Simulation summary

Q: What does r²SCAN give for monoclinic Ca₂GeAs₂ (P2₁/c, no. 14)?
A: The unit-cell volume (Z = 4) is 488.0 Å³.

Q: What does LDA give for cubic ZnCuAgSc (F4̄3m, no. 216)?
A: The unit-cell volume is 241.4 Å³ and the number of formula units Z is 4.

Task: estimate the GAM result for rhombohedral NiB₂SiO₆ (R3̄, no. 148).
Answer: unit-cell volume (hexagonal axes, 30 atoms) 253.1 Å³ and volume per atom 8.436 Å³

Task: estimate the r²SCAN+rVV10 result for rhombohedral RhPd₃LiCs₂Te₆ (R3̄m, no. 166).
Answer: unit-cell volume (hexagonal axes) 1140 Å³ and number of atoms in the cell 39

Task: estimate the r²SCAN result for tetragonal Mn₂Li₃GeAs (P4mm, no. 99).
Answer: unit-cell volume 112.6 Å³, number of formula units Z 1 and volume per atom 16.09 Å³

Task: estimate the PET-OMAD-S (machine-learned potential) result for tetragonal GaHgCdAgTe₄ (I4̄, no. 82).
Answer: unit-cell volume (16 atoms) 514.8 Å³

Q: What does r²SCAN give for trigonal Cu₇MgS₅Se₃ (P3m1, no. 156)?
A: The unit-cell volume (16 atoms) is 302.5 Å³.

Task: estimate the rVV10 result for monoclinic C₂H₆Zn (P2₁/c, no. 14) (remark: doubtful: two programs disagree under rVV10).
Answer: unit-cell volume (18 atoms) 174.2 Å³

Q: What does EAM (force field) give for orthorhombic Al₅Ag₂Ni (Pmm2, no. 25) (remark: doubtful: it relaxed to a cell whose proportions differ from the given one's by over 8%)?
A: The unit-cell volume is 128.8 Å³, the number of formula units Z is 1 and the volume per atom is 16.11 Å³.

Task: estimate the PBEsol result for SrGeTi2O6 (P4mm).
Answer: unit-cell volume 128.4 Å³, number of formula units Z 1 and volume per atom 12.84 Å³

Task: estimate the PBEsol result for tetragonal NaK₃Cl₈F₄ (I4/mmm, no. 139).
Answer: unit-cell volume 735.4 Å³, number of formula units Z 2 and volume per atom 22.98 Å³

Q: What does MACE-MPA-0+D3(BJ) (machine-learned potential) give for tetragonal Au₂Cu₂Rb₃KCl₄Br₈ (P4̄m2, no. 115)?
A: The unit-cell volume is 597.2 Å³ and the number of formula units Z is 1.

Task: estimate the r²SCAN result for trigonal AlCo₂Si₂ (P3̄m1, no. 164).
Answer: unit-cell volume 60.17 Å³ and number of atoms in the cell 5

Q: What does r²SCAN give for Hf4Os3Zn (Im-3m)?
A: The unit-cell volume (Z = 2) is 275.8 Å³.

Q: What does PBEsol give for rhombohedral SnAg₂ (R3̄m, no. 166)?
A: The unit-cell volume (hexagonal axes, 9 atoms) is 175.2 Å³.

Q: What does r²SCAN give for trigonal In₂NbTi₃C₂ (P3m1, no. 156)?
A: The unit-cell volume (Z = 1) is 121.3 Å³ and the volume per atom is 15.16 Å³.

Q: What does MACE-MPA-0 (machine-learned potential) give for cubic Li₃K₅O₄ (P4̄3m, no. 215)?
A: The unit-cell volume is 221.5 Å³ and the number of formula units Z is 1.

Q: What does HSE06 give for orthorhombic ZnMg₂O₃ (Immm, no. 71)?
A: The unit-cell volume (Z = 2) is 113.3 Å³.

Task: estimate the MS-B86bl result for cubic Ga₂In (Fd3̄m, no. 227).
Answer: unit-cell volume 502.2 Å³, number of atoms in the cell 24 and volume per atom 20.93 Å³

Q: What does r²SCAN give for tetragonal GaAgMg₂Ba (I4mm, no. 107)?
A: The unit-cell volume is 262.7 Å³, the number of formula units Z is 2 and the volume per atom is 26.27 Å³.

Q: What does LDA give for rhombohedral Ir₃La (R3̄m, no. 166)?
A: The unit-cell volume (hexagonal axes, Z = 9) is 645.8 Å³ and the volume per atom is 17.94 Å³.

Task: estimate the r²SCAN+rVV10 result for monoclinic BiLa₂Rb₃Se₆ (C2/m, no. 12).
Answer: unit-cell volume 791.0 Å³, number of formula units Z 2 and volume per atom 32.96 Å³

Task: estimate the r²SCAN result for ZnSiN2 (P41212).
Answer: unit-cell volume 169.9 Å³ and number of formula units Z 4

Task: estimate the r²SCAN+rVV10 result for monoclinic MgCuAgSiTe₄ (Pc, no. 7).
Answer: unit-cell volume (Z = 2) 464.0 Å³

Q: What does PBEsol give for monoclinic VLiF₆ (C2/m, no. 12)?
A: The unit-cell volume is 215.6 Å³ and the number of formula units Z is 2.

Task: estimate the r²SCAN+SOC result for tetragonal Al₂Ru₂La (I4/mmm, no. 139).
Answer: unit-cell volume (10 atoms) 191.4 Å³

Q: What does PBEsol give for tetragonal Zr₂HfGeO₈ (I4̄2m, no. 121)?
A: The unit-cell volume is 259.5 Å³ and the number of atoms in the cell is 24.

Task: estimate the r²SCAN result for rhombohedral InHf₂N (R3m, no. 160).
Answer: unit-cell volume (hexagonal axes) 201.2 Å³ and number of atoms in the cell 12

Q: What does r²SCAN give for orthorhombic Al₃Sc₄Ge (Pmm2, no. 25)?
A: The unit-cell volume is 164.9 Å³, the number of formula units Z is 1 and the volume per atom is 20.61 Å³.

Task: estimate the PET-OMat-S (machine-learned potential) result for tetragonal AlInIr₄Mn₂ (P4/mmm, no. 123).
Answer: unit-cell volume 117.7 Å³ and number of formula units Z 1

Q: What does PBEsol give for tetragonal Sn₂PbBaO₆ (I4mm, no. 107)?
A: The unit-cell volume (Z = 2) is 279.6 Å³.

Task: estimate the LDA result for tetragonal Ru₂SrGeAs (I4mm, no. 107).
Answer: unit-cell volume 183.1 Å³, number of formula units Z 2 and volume per atom 18.31 Å³